Compound & Symmetry & Case & Functional & Remark & Result \\
\hline
Pt8CuAg3 & P-4m2 & - & DFT-PBEsol & doubtful & DOS near E_F (about ±0.4 eV) 0.411 states/eV per atom \\
cubic Fe6NiGaN2 & Fm-3m & neutral Ni-on-Ga antisite defect, 40-atom cell & DFT-PBEsol & - & DOS near E_F (about ±0.4 eV) 1.093 states/eV per atom; spin polarization around the Fermi energy -23.51 %; total spin magnetic moment of the cell 40.98 μB; highest spin moment of any atom 1.710 μB \\
hexagonal Zr3Nb2Ge3 & P63/mcm & neutral Nb-site vacancy, 32-atom cell & DFT-PBEsol & - & DOS near E_F (about ±0.4 eV) 0.565 states/eV per atom \\
Sc2Al3SiGe & P-1 & P-1 order with 100% unlike pairs & hybrid DFT (HSE06) & - & DOS near E_F (about ±0.4 eV) 0.249 states/eV per atom \\
cubic VFeCoGa & F-43m & neutral Co-site vacancy, 32-atom cell & DFT (r2SCAN) & doubtful & DOS near E_F (about ±0.4 eV) 0.617 states/eV per atom; spin polarization around the Fermi energy 6.83 %; total spin magnetic moment of the cell 7.247 μB; highest spin moment of any atom 2.025 μB \\
monoclinic YCuAs2 & C2/m & - & v2-sregTM & - & DOS near E_F (about ±0.4 eV) 0.202 states/eV per atom \\
orthorhombic UMoC2 & Pnma & - & r²SCAN+SOC & - & DOS near E_F (about ±0.4 eV) 0.939 states/eV per atom \\
rhombohedral Ta3W2Mo3 & R-3m & neutral B in an interstitial position, 32-atom cell & r²SCAN+SOC & - & DOS near E_F (about ±0.4 eV) 0.506 states/eV per atom \\
orthorhombic VW3Se8 & Pmm2 & - & GFN1-xTB (tight binding) & - & DOS near E_F (about ±0.4 eV) 0.420 states/eV per atom \\
Be12Nb & I4/mmm & neutral Be-on-Nb antisite, 52-atom cell & DFT-PBEsol & - & DOS near E_F (about ±0.4 eV) 0.179 states/eV per atom \\
γ2-Mn5Al8 & - & substitutional Mg on the Mn site (next to 6 Al and 6 Mn), 1 in 10 & r²SCAN+rVV10 & - & DOS near E_F (about ±0.4 eV) 0.492 states/eV per atom; spin polarization around the Fermi energy -25.08 %; highest spin moment of any atom 3.349 μB \\
rhombohedral Sc2MoAl3 & R-3m & substitutional Nb on the Sc site, 1 in 16 & DFT (r2SCAN) & - & DOS near E_F (about ±0.4 eV) 0.657 states/eV per atom \\